Calculations on monoclinic yttrium iridium germanide Y3Ir2Ge4 [C2/m] with r²SCAN yield an atomic volume of 20.0 A^3/atom.
With r²SCAN, we obtain for Ti5Ge3 [P63/mcm] an electrical resistivity at 300 K of 57.0 micro-ohm cm. Measurements on Ti5Ge3 (P63/mcm) find a resistivity of 163.9 μΩ cm (298 K).
Calculations on the Ta2O5(111) (C2/c)/Al2O3(01-12) (R-3c) heterojunction with r2SCAN+rVV10 with HSE06 band edges yield a band offset VBM(Ta2O5) − VBM(Al2O3) of 0.263 eV and a band offset CBM(Ta2O5) − CBM(Al2O3) of -3.25 eV.
With r2SCAN+U, we obtain for orthorhombic barium aluminum molybdenum oxide Ba5AlMo2O11 [Pnma] an electron DOS mass mde of 10 m_0, a conduction band effective density of states Nc at 300 K of 7.9e+20 per cm³, an energy difference from the first conduction band to the next with the same spin of 0.00 eV, a hole effective mass of 11 m_0, an effective hole mass for density of states calculations of 6.6 m_0 and a NV (300 K) of 4.3e+20 per cm³.
Calculations on orthorhombic Tb2TeSe2 [Immm] with r2SCAN+rVV10 yield a formation energy from the elements of -2.01 eV per atom.
Calculations on monoclinic nickel indium gallium arsenide Ni7In2GaAs2 [C2/m] with r²SCAN yield a worst-axis ρ0λ of 28.4 ×10⁻¹⁶ Ω m².
With r2SCAN+rVV10, we obtain for monoclinic cesium silver indium bromide CsAgInBr6 [C2] an atomic volume of 37.6 A^3/atom.
With r²SCAN, we obtain for wurtzite GaN [P63mc] a conduction-band effective mass of 0.19 m_0. Measurements on GaN (P63mc) find an electron mass of 0.2 m_e.
Calculations on Hg substituting for Zn (site 4 of 7) in MgZn7S5Te3 [Cm] (1 in 14) with vdW-DF3-opt2 (remark: doubtful: it includes the strain energy of another functional's geometry) yield a substitution energy E_sub of 1.36 eV.
Calculations on DyInO3 [R-3] with r²SCAN (remark: 4f moments left out) yield a net spin moment of 0.00 μB/atom.
Calculations on F-43m ZnSe(110) on F-43m ZnS(110) with r2SCAN+rVV10 with HSE06 band edges yield a band offset VBM(ZnSe) − VBM(ZnS) of 0.701 eV and a band offset CBM(ZnSe) − CBM(ZnS) of -0.361 eV.
With HSE06 with spin–orbit coupling, we obtain for the junction between ZnS0.0625Se0.875Te0.0625 and GaAs grown on GaAs(110) (remark: this method failed a lab check: barrier for electrons) a band offset CBM(GaAs) − CBM(ZnS0.0625Se0.875Te0.0625) of -0.077 eV.